DFT results

We ran r2SCAN on Zr2RhB6 (space group Pbam) and found that its orbital-resolved DOS at EF for Zr 4d (eV⁻¹ per Zr atom) is 0.28, its orbital-resolved DOS at EF for Rh 4d (eV⁻¹ per Rh atom) is 0.55 and its orbital-resolved DOS at EF for B 2p (eV⁻¹ per B atom) is 0.11.